Cd3HgTe4 (Fmm2)
functional: PET-OMat-S (machine-learned potential)
unit cell volume: 1169 Å³
number of atoms in the cell: 32
volume per atom: 36.52 Å³

SnCo2Li2S5 (No. 5)
functional: r²SCAN
unit cell volume (Z = 2): 406.8 Å³